Computed values

At the r²SCAN+D3(BJ) level, V3Te2Se4 (Cm) (-2% uniaxial strain along [010]) shows a longest distance from Te to its first shell of neighbours of 2.770 Å and a mean transverse strain of 0.713 %.